First-principles data

compound	symmetry	method	remark	result
PbSiP2	P3m1	PBE+D3(BJ)	-	conventional cell volume 101.4 Å³; number of formula units Z 1
TaAsO	P21/c, no. 14	GGA-PBEsol	-	unit-cell volume (Z = 4) 182.0 Å³
Ga6Al2TeSe7	P3m1	r2SCAN+D3(BJ)	-	unit cell volume (16 atoms) 404.4 Å³; volume per atom 25.28 Å³
Ba4RhAu	P4/mmm	PET-OMat-S (machine-learned potential)	-	unit cell volume (6 atoms) 242.3 Å³
Hf8Ru3Zn intermetallic	P4/mmm, no. 123	BEEF-vdW	-	unit cell volume 228.5 Å³; number of formula units Z 1
SiGe5P8	Pm	PET-MAD-S 1.6 (machine-learned potential)	-	volume of the conventional unit cell 320.7 Å³; number of formula units Z 1; volume per atom 22.91 Å³
rhodochrosite (MnCO3)	-	r²SCAN	not the ground state	conventional cell volume (hexagonal axes) 311.0 Å³; number of atoms in the cell 30
SiC	P3m1, no. 156	r²SCAN	-	unit cell volume (6 atoms) 62.08 Å³
NbRuCoAl	F-43m	GGA-PBEsol	-	unit-cell volume 218.6 Å³; number of atoms in the cell 16
InGaSe2	R3m	PET-MAD-S 1.6+D3(BJ) (machine-learned potential)	-	unit-cell volume (hexagonal axes) 320.6 Å³; number of atoms in the cell 12; volume per atom 26.71 Å³
wurtz-stannite Ag2CdSiS4	-	r²SCAN	-	unit-cell volume 355.8 Å³; number of formula units Z 2
Ba2GaSn6	Fm-3m	r²SCAN	-	unit cell volume 1124 Å³; number of atoms in the cell 36; volume per atom 31.22 Å³
tantalum vanadium oxide (TaVO5)	I4mm, no. 107	GGA-PBE	-	unit cell volume 239.9 Å³; number of formula units Z 2
hafnium titanium gallium carbide (HfTiGaC)	P-3m1, no. 164	r²SCAN	-	conventional cell volume (8 atoms) 119.7 Å³; volume per atom 14.96 Å³
Tl2SnCl6	Fm-3m	SevenNet-l3i5 (machine-learned potential)	-	cell volume 1084 Å³; number of formula units Z 4; volume per atom 30.11 Å³
barium cadmium manganese arsenide (Ba4Cd3Mn2As6)	Cmcm, no. 63	GGA-PBE	-	volume of the unit cell 1670 Å³; number of formula units Z 4
M'-type LuTaO4	-	HSEsol	-	cell volume 139.4 Å³; number of atoms in the cell 12
lithium cadmium palladium fluoride (LiCdPdF6)	P42nm, no. 102	r²SCAN	-	cell volume 229.9 Å³; number of formula units Z 2
Zr3Ti6SbO20	P1, no. 1	r²SCAN	-	unit cell volume 651.0 Å³; number of atoms in the cell 60
SmPd2Al3 intermetallic	P6/mmm, no. 191	vdW-DF3-opt2	-	volume of the unit cell 106.5 Å³; number of formula units Z 1
FeCoAl2 intermetallic	Fm-3m, no. 225	SevenNet-0 (machine-learned potential)	-	volume of the conventional unit cell (Z = 4) 187.3 Å³
Ba3Sr3Ag2Zn intermetallic	Amm2, no. 38	r²SCAN	-	unit-cell volume 724.5 Å³; number of atoms in the cell 18
scandium cobalt silicide (Sc2Co3Si5)	P4/mnc, no. 128	r²SCAN	-	unit cell volume 531.2 Å³; number of formula units Z 4
body-centered cubic W	-	RPBE	-	unit-cell volume 32.61 Å³; number of atoms in the cell 2